With DFT-PBEsol, we obtain for CsK2Li3O12Se3 [Imm2, no. 44] (remark: doubtful: the cell and its end members may not have kept one structure) an energy of mixing ΔE_mix (reference states: CsLiSeO4 and KLiSeO4, both in space group F-43m) of 0.089 meV/atom.